{"compound": "MgTi4SnC2", "space_group": "P-6m2", "method": "DFT-r2SCAN", "unscreened Drude ħω_p [eV]": 3.31, "lowest bare plasma energy over all polarisations [eV]": 1.37, "position of the lowest plasmon resonance [eV]": 15.89, "negative of the ratio of the real to the imaginary part of the permittivity at 633 nm": 0.00, "absorptance averaged over the solar spectrum in the opaque limit [%]": 47, "luminous transmittance T_lum for a 10 nm thin film [%]": 31}
{"compound": "InMgRh2", "space_group": "P4/mmm", "method": "DFT-r2SCAN", "unscreened Drude ħω_p [eV]": 5.48, "position of the lowest plasmon resonance [eV]": 16.44, "negative of the ratio of the real to the imaginary part of the permittivity at 633 nm": 0.09, "absorptance averaged over the solar spectrum in the opaque limit [%]": 41, "luminous transmittance T_lum for a 10 nm thin film [%]": 26, "bandwidth of hyperbolic dispersion [eV]": 0.00}
{"compound": "dinickel phosphide", "space_group": "Pnma", "method": "DFT-r2SCAN", "unscreened Drude ħω_p [eV]": 4.00, "lowest bare plasma energy over all polarisations [eV]": 3.66, "position of the lowest plasmon resonance [eV]": 21.30, "negative of the ratio of the real to the imaginary part of the permittivity at 633 nm": 0.03, "absorptance averaged over the solar spectrum in the opaque limit [%]": 45, "luminous transmittance T_lum for a 10 nm thin film [%]": 29}
{"compound": "CuGeSr", "space_group": "I41md", "method": "DFT-r2SCAN", "unscreened Drude ħω_p [eV]": 3.81, "lowest bare plasma energy over all polarisations [eV]": 3.70, "position of the lowest plasmon resonance [eV]": 12.55, "negative of the ratio of the real to the imaginary part of the permittivity at 633 nm": 0.58, "absorptance averaged over the solar spectrum in the opaque limit [%]": 47, "luminous transmittance T_lum for a 10 nm thin film [%]": 44}
{"compound": "La6RhPd5", "space_group": "Immm", "method": "DFT-r2SCAN", "unscreened Drude ħω_p [eV]": 4.82, "lowest bare plasma energy over all polarisations [eV]": 4.51, "position of the lowest plasmon resonance [eV]": 10.78, "absorptance averaged over the solar spectrum in the opaque limit [%]": 45, "luminous transmittance T_lum for a 10 nm thin film [%]": 22, "bandwidth of hyperbolic dispersion [eV]": 0.00}
{"compound": "Ti3NbIr", "space_group": "P-1", "method": "DFT-r2SCAN", "unscreened Drude ħω_p [eV]": 3.23, "lowest bare plasma energy over all polarisations [eV]": 2.81, "position of the lowest plasmon resonance [eV]": 13.39, "negative of the ratio of the real to the imaginary part of the permittivity at 633 nm": 0.06, "absorptance averaged over the solar spectrum in the opaque limit [%]": 38, "luminous transmittance T_lum for a 10 nm thin film [%]": 17}
{"compound": "PdSe2Sn", "space_group": "Pmn21", "method": "DFT-r2SCAN", "unscreened Drude ħω_p [eV]": 2.36, "lowest bare plasma energy over all polarisations [eV]": 1.30, "position of the lowest plasmon resonance [eV]": 18.14, "absorptance averaged over the solar spectrum in the opaque limit [%]": 49, "luminous transmittance T_lum for a 10 nm thin film [%]": 23, "bandwidth of hyperbolic dispersion [eV]": 0.13}
{"compound": "AgPt3Y4", "space_group": "Pm", "method": "DFT-r2SCAN", "unscreened Drude ħω_p [eV]": 3.49, "lowest bare plasma energy over all polarisations [eV]": 2.83, "position of the lowest plasmon resonance [eV]": 12.18, "negative of the ratio of the real to the imaginary part of the permittivity at 633 nm": 0.12, "absorptance averaged over the solar spectrum in the opaque limit [%]": 43, "luminous transmittance T_lum for a 10 nm thin film [%]": 36}
{"compound": "MoNbTa2", "space_group": "Fm-3m", "method": "DFT-r2SCAN", "unscreened Drude ħω_p [eV]": 8.36, "position of the lowest plasmon resonance [eV]": 14.37, "negative of the ratio of the real to the imaginary part of the permittivity at 633 nm": 0.15, "absorptance averaged over the solar spectrum in the opaque limit [%]": 33, "luminous transmittance T_lum for a 10 nm thin film [%]": 26, "interband ε_2 averaged over 800–2500 nm": 16}
{"compound": "HfPd2Y", "space_group": "R-3m", "method": "DFT-r2SCAN", "unscreened Drude ħω_p [eV]": 4.18, "lowest bare plasma energy over all polarisations [eV]": 3.38, "position of the lowest plasmon resonance [eV]": 12.02, "negative of the ratio of the real to the imaginary part of the permittivity at 633 nm": 0.34, "absorptance averaged over the solar spectrum in the opaque limit [%]": 43, "luminous transmittance T_lum for a 10 nm thin film [%]": 37}
{"compound": "BaPd4In6", "space_group": "P-6m2", "method": "DFT-r2SCAN", "unscreened Drude ħω_p [eV]": 4.89, "lowest bare plasma energy over all polarisations [eV]": 3.94, "position of the lowest plasmon resonance [eV]": 11.02, "negative of the ratio of the real to the imaginary part of the permittivity at 633 nm": 0.90, "absorptance averaged over the solar spectrum in the opaque limit [%]": 30, "luminous transmittance T_lum for a 10 nm thin film [%]": 33}
{"compound": "Pd9AuSn2", "space_group": "P4/mmm", "method": "DFT-r2SCAN", "unscreened Drude ħω_p [eV]": 3.91, "negative of the ratio of the real to the imaginary part of the permittivity at 633 nm": 0.40, "absorptance averaged over the solar spectrum in the opaque limit [%]": 36, "luminous transmittance T_lum for a 10 nm thin film [%]": 23, "bandwidth of hyperbolic dispersion [eV]": 0.00, "interband ε_2 averaged over 800–2500 nm": 46}
{"compound": "Al2InMgSr", "space_group": "Imm2", "method": "DFT-r2SCAN", "unscreened Drude ħω_p [eV]": 4.19, "lowest bare plasma energy over all polarisations [eV]": 2.80, "position of the lowest plasmon resonance [eV]": 11.82, "absorptance averaged over the solar spectrum in the opaque limit [%]": 42, "luminous transmittance T_lum for a 10 nm thin film [%]": 18, "bandwidth of hyperbolic dispersion [eV]": 0.32}
{"compound": "Pd3PtSi4Sr2", "space_group": "P-4m2", "method": "DFT-r2SCAN", "unscreened Drude ħω_p [eV]": 5.07, "lowest bare plasma energy over all polarisations [eV]": 3.38, "position of the lowest plasmon resonance [eV]": 15.02, "negative of the ratio of the real to the imaginary part of the permittivity at 633 nm": 1.1, "absorptance averaged over the solar spectrum in the opaque limit [%]": 32, "luminous transmittance T_lum for a 10 nm thin film [%]": 43}
{"compound": "Cu4MgSn3Sr2", "space_group": "P-4m2", "method": "DFT-r2SCAN", "unscreened Drude ħω_p [eV]": 4.58, "lowest bare plasma energy over all polarisations [eV]": 4.30, "position of the lowest plasmon resonance [eV]": 12.37, "negative of the ratio of the real to the imaginary part of the permittivity at 633 nm": 0.33, "absorptance averaged over the solar spectrum in the opaque limit [%]": 40, "luminous transmittance T_lum for a 10 nm thin film [%]": 37}
{"compound": "Au2Ca8N3", "space_group": "C2/m", "method": "DFT-r2SCAN", "unscreened Drude ħω_p [eV]": 2.22, "lowest bare plasma energy over all polarisations [eV]": 0.98, "position of the lowest plasmon resonance [eV]": 1.76, "spectral width of the transmission window above the plasmon [eV]": 0.00, "absorptance averaged over the solar spectrum in the opaque limit [%]": 62, "luminous transmittance T_lum for a 10 nm thin film [%]": 69}